barium fluorosilicate (BaSiF6) (R-3m) by r²SCAN, fully quasi-harmonic -> orientationally averaged coefficient of linear thermal expansion αL at 300 K from fully quasiharmonic r²SCAN calculations 22.1 10⁻⁶/K
LaRhSi3 (I4mm) by r²SCAN -> orientationally averaged coefficient of linear thermal expansion αL at 300 K from fully quasiharmonic r²SCAN calculations 10.1 10⁻⁶/K, magnitude of negative relative to positive mode contributions to the thermal expansion coefficient at 300 K (r2SCAN) 0.0 %
indium monosulfide (InS) (Pnnm) by r²SCAN, fully quasi-harmonic -> orientationally averaged coefficient of linear thermal expansion αL at 300 K from fully quasiharmonic r²SCAN calculations 7.3 10⁻⁶/K
Cu2Al2Si3P7 (C2) by r²SCAN -> orientationally averaged coefficient of linear thermal expansion αL at 300 K from fully quasiharmonic r²SCAN calculations 4.9 10⁻⁶/K, proportion of the positive part of the thermal expansion coefficient α at 300 K cancelled by phonons with Grüneisen parameter γ < 0, from the r2SCAN functional 11 %
K2LaClF4 (P4/mmm) by r²SCAN+rVV10, fully quasi-harmonic -> orientationally averaged coefficient of linear thermal expansion αL at 300 K from fully quasiharmonic r²SCAN calculations 30.4 10⁻⁶/K
Heusler Ru2TiSn by r²SCAN, fully quasi-harmonic -> orientationally averaged coefficient of linear thermal expansion αL at 300 K from fully quasiharmonic r²SCAN calculations 7.3 10⁻⁶/K
HoPdPb (P-62m) by r²SCAN -> orientationally averaged coefficient of linear thermal expansion αL at 300 K from fully quasiharmonic r²SCAN calculations 15.3 10⁻⁶/K, proportion of the positive part of the thermal expansion coefficient α at 300 K cancelled by phonons with Grüneisen parameter γ < 0, from the r2SCAN functional 4 %
VCoB3 (Cmcm) by r²SCAN -> orientationally averaged coefficient of linear thermal expansion αL at 300 K from fully quasiharmonic r²SCAN calculations 6.2 10⁻⁶/K, proportion of the positive part of the thermal expansion coefficient α at 300 K cancelled by phonons with Grüneisen parameter γ < 0, from the r2SCAN functional 0.0 %